crystal & symmetry & functional & occupation n_5p per Sb atom & barycentre of the filled part of the Sb 5p band referenced to the Fermi energy [eV] \\
\hline
Fe$_2$HfSb & Fm$\bar{3}$m, No. 225 & DFT (r2SCAN) & 3.5 & -5.07 \\